When Y3PtIn3Sn2 [P-62m] is calculated with r2SCAN, the electric field gradient (EFG) Vzz at tin nuclei is -17.6 ×10²¹ V/m² and the EFG asymmetry (Sn) is 0.00.
When ordered In2CS0.5Se0.5 [I-4] is calculated with LDA, the electron effective mass m* is 0.06 mₑ.
We ran LDA on BaSrAuGa [R3m] and found that its electronic DOS in a window of about ±0.2 eV centered on the Fermi energy is 0.781 states/eV per atom and its avg. Fermi velocity vF is 2.787 10⁵ m/s.
When Sr4NiZn3 [Pmm2] is calculated with r2SCAN, the electric field gradient (EFG) Vzz at nickel nuclei is 1.71 ×10²¹ V/m², the EFG asymmetry (Ni) is 0.06, the size of the Ni NMR quadrupolar coupling CQ is 6.69 MHz and the max. NQR freq. (Ni) is 3.35 MHz.